Calculated properties

Ba4ZrTiSn2O12 [I4/mmm] by r²SCAN => unit cell volume (40 atoms) 558.2 Å³, volume per atom 13.96 Å³
CrSiO3 [Pmma] by r2SCAN+U => unit cell volume (Z = 2) 124.1 Å³
BaGa3Si [I4mm] by PET-MAD-S 1.6 (machine-learned potential) => unit cell volume (10 atoms) 218.0 Å³
ZnCd3Ca [I4mm] by AM05 => unit cell volume 228.4 Å³, number of atoms in the cell 10, volume per atom 22.84 Å³
Pb2ScLiO6 [R3] by MACE-MPA-0 (machine-learned potential) => unit cell volume (hexagonal axes) 394.1 Å³, number of atoms in the cell 30, volume per atom 13.14 Å³
FeLuSr2O6 [Fm-3m] by HSEsol (remark: not the ground state) => unit cell volume 489.4 Å³, number of atoms in the cell 40, volume per atom 12.24 Å³
Td-WTe2 by MS2 => unit cell volume 324.0 Å³, number of formula units Z 4
NO2B2F7 [C2] by r2SCAN+rVV10 => unit cell volume 283.9 Å³, number of formula units Z 2
AlLi2NaF6 [Iba2] by PBE0 => unit cell volume (160 atoms) 1782 Å³, volume per atom 11.14 Å³
Ru2TiHfO8 [P2/m] by PET-OMAD-S (machine-learned potential) => unit cell volume 131.3 Å³, number of formula units Z 1, volume per atom 10.94 Å³
GaOs2Gd2B2 [C2/c] by PBE+U => unit cell volume 917.8 Å³, number of atoms in the cell 56
Ni2FeMn [Pmmm] by PBEsol => unit cell volume 43.32 Å³, number of atoms in the cell 4
CuMgSr2 [P4mm] by r2SCAN+SOC => unit cell volume (Z = 1) 126.6 Å³
ordered TlSn0.5Ge0.5Te2 [I-42m] by r²SCAN => unit cell volume 539.7 Å³, number of atoms in the cell 16
BaCaCu2Zn2 [P-3m1] by HSE06 => unit cell volume 145.2 Å³, number of formula units Z 1
Ga15MnY16O48 [Pm] by r2SCANh => unit cell volume 977.6 Å³, number of formula units Z 1, volume per atom 12.22 Å³
GaRbH [C2/m] by SOGGA => unit cell volume 276.8 Å³, number of atoms in the cell 12
Ti3Re4Si2 [P-6] by r²SCAN => unit cell volume 133.2 Å³, number of atoms in the cell 9
BaNa2O [P4/nmm] by r²SCAN => unit cell volume (Z = 6) 701.5 Å³, volume per atom 29.23 Å³
Ba12Ni11O33 [R32] by r2SCAN+U => unit cell volume (hexagonal axes) 2300 Å³, number of formula units Z 3
AlNiZr [P-62m] by PBE => unit cell volume 144.7 Å³, number of atoms in the cell 9
BaS3 [Cmcm] by LDA => unit cell volume 444.3 Å³, number of formula units Z 4
LTO NiLa2O4 by r²SCAN => unit cell volume 378.8 Å³, number of formula units Z 4
ZnY2GeO6 [R-3] by HSE06 => unit cell volume (hexagonal axes, Z = 3) 335.5 Å³
Cd6SSe2Te3 [P3m1] by Stillinger-Weber (force field) => unit cell volume 362.4 Å³, number of formula units Z 1
Ga3CuP2S2 [P-4m2] by PBEsol => unit cell volume (Z = 1) 153.3 Å³, volume per atom 19.16 Å³
AsCu3 [Pm-3m] by rev-vdW-DF2 => unit cell volume 52.10 Å³, number of formula units Z 1
LaKSSe [R3m] by PET-MAD-S 1.6 (machine-learned potential) => unit cell volume (hexagonal axes) 366.5 Å³, number of formula units Z 3
Pt [Fm-3m] by revPBE => unit cell volume (4 atoms) 63.16 Å³, volume per atom 15.79 Å³
MgLiPO4 [I-4] by r²SCAN => unit cell volume (14 atoms) 164.2 Å³, volume per atom 11.73 Å³
ordered In0.25Ga0.25Al0.5N [P3m1] by revPBE => unit cell volume 100.0 Å³, number of atoms in the cell 8
CoP2O6 [C2/c] by PBE => unit cell volume 425.0 Å³, number of formula units Z 4